First-principles data

With HSE06, we obtain for the chromium(III) sulphate (0001) surface (No. 148) (top layer Cr, then 3 O, from the bulk band edges) a surface electron affinity χ of 4.29 eV.

With PBEsol, we obtain for Hf5RhRu4 (No. 123) (biaxially strained by +2% in the (001) plane, cell otherwise fixed) (remark: doubtful) a density of states within about 0.2 eV of the Fermi energy of 0.399 states/eV per atom.

Calculations on amorphous Zr79Hf21 oxide with r2SCAN+rVV10 (remark: a learned potential made the glass) yield a mass density (ρ) of 6.32 g cm⁻³.

With rev-vdW-DF2, we obtain for Mg5CdPt4Au2 (No. 139) (remark: doubtful: it includes the strain energy of another functional's geometry) a formation enthalpy of -0.69 eV atom⁻¹.